crystal  space group  theory  remark  result
CuN2O6  C2/c  PBEsol  -  volume of the conventional unit cell (36 atoms) 594.4 Å³
Zr3Si3N8  Pm  PBE  -  unit cell volume (Z = 1) 193.5 Å³
Al3CoLa3Si2  P-62m  r2SCAN  -  unit cell volume 194.9 Å³; number of atoms in the cell 9
Ga2YN3  Immm  PBE  -  cell volume (Z = 2) 140.6 Å³
Nb5TaTe6  P-62m  r2SCAN  -  unit cell volume 259.5 Å³; number of formula units Z 1; volume per atom 21.63 Å³
vacancy-ordered double perovskite PtCs2Cl6  -  PBEsol  -  unit cell volume 1055 Å³; number of atoms in the cell 36
ZnTiZr  P4/nmm  r2SCAN  -  unit cell volume 108.8 Å³; number of atoms in the cell 6
Ni6Fe6CoMn3  I4mm  r2SCAN  doubtful  unit-cell volume 374.8 Å³; number of formula units Z 2
IrBaF6  R-3m  SevenNet-0 (machine-learned potential)  -  unit cell volume (hexagonal axes, Z = 3) 373.8 Å³
Al3ScN4  P3m1  PET-MAD-S 1.6 (machine-learned potential)  -  volume of the conventional unit cell 91.02 Å³; number of formula units Z 1
Ge2BiSbTe5  Cm  PET-MAD-S 1.6 (machine-learned potential)  -  unit cell volume (18 atoms) 590.4 Å³; volume per atom 32.80 Å³
SnCa2PCl3  P4/mmm  PBEsol  -  conventional cell volume 182.5 Å³; number of formula units Z 1; volume per atom 26.08 Å³
ZrBiLaSrO6  R3  PBEsol  -  unit cell volume (hexagonal axes, 30 atoms) 469.9 Å³; volume per atom 15.66 Å³
AuSb2  Fm-3m  PBE  -  unit cell volume 330.8 Å³; number of formula units Z 4
Co2B2O5  P-1  r2SCAN+U+rVV10  -  unit cell volume 173.3 Å³; number of formula units Z 2; volume per atom 9.630 Å³
Mg2SeTe  R3m  PET-MAD-S 1.6+D3(BJ) (machine-learned potential)  -  volume of the conventional unit cell (hexagonal axes) 352.1 Å³; number of atoms in the cell 12
Nb2RuHf2N5  R3m  PBEsol  -  conventional cell volume (hexagonal axes, 30 atoms) 318.7 Å³
SnRuCe  C2/m  r2SCAN+rVV10  -  volume of the unit cell 270.1 Å³; number of formula units Z 4; volume per atom 22.51 Å³
GaIrBe4  F-43m  r2SCAN  -  conventional cell volume (Z = 4) 229.0 Å³
InKGe  P-6m2  PBEsol  -  conventional cell volume 95.99 Å³; number of atoms in the cell 3
Na2ZrCl6  R-3  HSE06+D3  -  volume of the conventional unit cell (hexagonal axes) 718.2 Å³; number of formula units Z 3
Fe4ZrMg  F-43m  optB88-vdW  -  cell volume V 328.8 Å³; number of formula units Z 4; volume per atom 13.70 Å³
MgSc5Nb6O24  P1  r2SCAN  -  unit cell volume 836.6 Å³; number of atoms in the cell 72
CaLa2PtO  P4/mmm  SevenNet-l3i5 (machine-learned potential)  -  cell volume 118.5 Å³; number of formula units Z 1